* monoclinic K₃PmTm₂O₆ [C2/m, #12]: DFT (r2SCAN) (remark: 4f levels left out) energy above the convex hull 9 meV/atom, calculated density 6.02 g/cm3
* tetragonal Ba₃Sc₂S₆ [I4/mmm, #139]: r2SCAN+rVV10 bandgap pressure coefficient α_P -23.7 meV/GPa, calculated derivative of the band gap with respect to ln V 1.29 eV, calculated volume deformation potential of the minimum direct band gap 1.29 eV, bulk modulus 54.4 GPa